Task: estimate the LAK result for V$_3$PtN (Pm$\bar{3}$m, no. 221).
Answer: unit cell volume 61.72 Å³ and number of atoms in the cell 5

Task: estimate the hybrid DFT (HSE06) result for double perovskite Ba$_2$ZnMoO$_6$.
Answer: volume of the unit cell (Z = 4) 531.9 Å³ and volume per atom 13.30 Å³

Task: estimate the r2SCAN+rVV10 result for CeSbS (P4/nmm, no. 129).
Answer: volume of the conventional unit cell (6 atoms) 152.8 Å³

Q: What does MS1 give for Ag$_2$AuAl (P4/mmm, no. 123)?
A: The volume of the unit cell is 65.59 Å³ and the number of formula units Z is 1.

Q: What does DFT (r2SCAN) give for Ti$_2$TaAu$_2$N$_2$ (R$\bar{3}$m, no. 166)?
A: The unit cell volume (hexagonal axes, 21 atoms) is 279.3 Å³.

Task: estimate the Stillinger-Weber (force field) result for Cd$_3$HgZn$_4$Se$_8$ (R3m, no. 160).
Answer: unit cell volume (hexagonal axes) 1206 Å³ and number of formula units Z 3

Q: What does DFT (r2SCAN) give for Rh$_6$Ir$_4$Ge (C2/m, no. 12)?
A: The unit-cell volume is 306.9 Å³, the number of formula units Z is 2 and the volume per atom is 13.95 Å³.

Q: What does vdW-DF give for La$_2$NiAg (R3m, no. 160)?
A: The cell volume (hexagonal axes) is 352.6 Å³, the number of formula units Z is 3 and the volume per atom is 29.38 Å³.

Task: estimate the DFT (PBE) result for Nd$_3$FeCrSe$_7$ (P6$_3$, no. 173).
Answer: volume of the unit cell 594.0 Å³, number of formula units Z 2 and volume per atom 24.75 Å³

Q: What does r2SCAN+rVV10 give for Rb$_3$Ho$_3$PaS$_8$ (R$\bar{3}$m, no. 166)?
A: The unit cell volume (hexagonal axes, Z = 3) is 1285 Å³ and the volume per atom is 28.56 Å³.

Q: What does hybrid DFT (HSE06) give for Lu3Zn4Si2 (P-62m)?
A: The unit cell volume (9 atoms) is 163.7 Å³.

Task: estimate the PBE+D3(BJ) result for Cd$_3$Te$_2$Se (Cm, no. 8).
Answer: cell volume V (Z = 4) 793.1 Å³

Q: What does DFT (r2SCAN) give for BaLa$_3$O$_3$ (P4/nmm, no. 129)?
A: The unit cell volume is 326.1 Å³, the number of formula units Z is 2 and the volume per atom is 23.29 Å³.

Q: What does r2SCAN+rVV10 give for NiAl5 (I4/mcm)?
A: The cell volume V (Z = 4) is 369.8 Å³ and the volume per atom is 15.41 Å³.

Task: estimate the MACE-MPA-0 (machine-learned potential) result for Rh2O3(II)-type In$_2$O$_3$.
Answer: unit-cell volume 256.2 Å³ and number of formula units Z 4

Task: estimate the DFT (PBEsol) result for Mo$_2$CoNiSi$_2$ (R$\bar{3}$m, no. 166).
Answer: unit cell volume (hexagonal axes, 18 atoms) 256.5 Å³